Cd6Se3TeS2 (P2, no. 3) | GGA-PBEsol | unit cell volume: 296.3 Å³ | number of atoms in the cell: 12
ScTiAg (P4/nmm, no. 129) | PET-OMAD-S (machine-learned potential) | unit cell volume: 111.6 Å³ | number of formula units Z: 2 | volume per atom: 18.61 Å³
K2Ti2O5 (C2/m) | r²SCAN | unit cell volume (Z = 2): 280.4 Å³ | volume per atom: 15.58 Å³
Ni8AgAu (P2/m, no. 10) | EAM (force field) | unit cell volume: 123.9 Å³ | number of atoms in the cell: 10 | volume per atom: 12.39 Å³
Y4CoSc3W4O24 (P1, no. 1) | r2SCAN+rVV10 | unit cell volume (Z = 1): 430.2 Å³ | volume per atom: 11.95 Å³
CdHg2S3 (Imm2, no. 44) | MACE-MPA-0 (machine-learned potential) | unit cell volume (12 atoms): 322.2 Å³
SrSiB2O6 (P1, no. 1) | r²SCAN | unit cell volume: 103.4 Å³ | number of formula units Z: 1
Ru3Pt2NiAl2 (P4/mmm, no. 123) | r²SCAN | unit cell volume: 107.9 Å³ | number of formula units Z: 1